DFT results

compound; space group; case; method; remark; result
CaOF; C2/m; under biaxial strain of +2.4% in the (001) plane; PBEsol+D3(BJ)-ATM; -; calculated band gap 3.68 eV
CrTi₃S₈; R3̄m; -; r²SCAN+rVV10; -; "Ti quadrupolar coupling magnitude 12.0 MHz; highest-frequency Ti NQR line 2.57 MHz"
MnGa(101) [P4/mmm]/CaAl₄O₇(100) [C2/c] junction; -; -; r²SCAN+rVV10; this method failed a lab check: work of separation; work of separation (WoS) 0.747 J m-2
Th3Ga2S2; R-3m; -; r2SCAN; -; "G 54 GPa; elastic modulus (E) 139 GPa"
Ba₂Cu₃AuSb₄; P4̄m2; -; r2SCAN; -; calculated band gap 0.00 eV
TiPt3; I4/mmm; -; HSE12s; -; lowest optical phonon frequency at Γ (imaginary shown as negative) 104.2 1/cm
Cs2PbICl3; I4mm; -; r²SCAN shifted to the HSE06 gap+SOC; -; "refractive index perpendicular to the c axis at 589 nm 2.02; refractive index n in the crystallographic c direction at λ = 589 nm 1.99"
BaBiBS₄; C2/m; hole-type charge carriers; HSE06+SOC; -; "S (300 K, doping 1e+18 cm⁻³) 518 uV/K; S (300 K, doping 1e+19 cm⁻³) 323 uV/K; S (300 K, doping 1e+20 cm⁻³) 146 uV/K; S (300 K, doping 1e+21 cm⁻³) 45 uV/K"